DFT results

With r2SCAN, we obtain for a self-trapped hole in SrZr4(PO4)6 in R-3 a trapping energy of 1.06 eV, a level above valence band of 2.59 eV and a distortion energy of 1.53 eV.
Calculations on a self-trapped electron polaron in orthorhombic potassium sodium tin phosphide (K3Na2SnP3) in Cmce with r2SCAN+rVV10 (remark: no self-trapped carrier was found) yield a trapping energy of 0.00 eV.
Calculations on a self-trapped hole polaron in tetragonal As1 Cu1 Ga2 Te2 in I-4m2 with r2SCAN+rVV10 (remark: no self-trapped carrier was found) yield a trapping energy of 0.00 eV.
With r2SCAN+rVV10, we obtain for a self-trapped electron polaron in triclinic C17H16N2 in P-1 a trapping energy of 0.16 eV, a level below conduction band of 0.41 eV and a distortion energy of 0.25 eV.
Calculations on a self-trapped hole in Zn3BeS4 in I-42m with r2SCAN (remark: no self-trapped carrier was found) yield a trapping energy of 0.00 eV.
With r2SCAN+rVV10, we obtain for a self-trapped hole polaron in monoclinic C10H14Cu2I2N4Se2 in P2_1/c (remark: no self-trapped carrier was found) a trapping energy of 0.00 eV.
Calculations on a self-trapped electron polaron in tetragonal scandium tungsten oxide (Sc2WO6) in P4_2/mnm with r2SCAN yield a trapping energy of 0.53 eV, a level below conduction band of 1.42 eV, a distortion energy of 0.89 eV and a hopping barrier of 0.27 eV.
With r2SCAN, we obtain for a self-trapped hole polaron in orthorhombic magnesium gallium fluoride (MgGaF5) in C222_1 a trapping energy of 1.87 eV, a level above valence band of 4.24 eV, a distortion energy of 2.37 eV and a hopping barrier of 0.38 eV.
Calculations on a self-trapped electron polaron in orthorhombic barium niobium oxide (Ba2Nb2O7) in Cmc2_1 with r2SCAN yield a trapping energy of 0.32 eV, a level below conduction band of 1.00 eV and a distortion energy of 0.68 eV.
Calculations on a self-trapped hole in KCdSb in P4/nmm with r2SCAN+rVV10 (remark: no self-trapped carrier was found) yield a trapping energy of 0.00 eV.
Calculations on a self-trapped hole polaron in marrite (AgPbAsS3) with r2SCAN (remark: no self-trapped carrier was found) yield a trapping energy of 0.00 eV.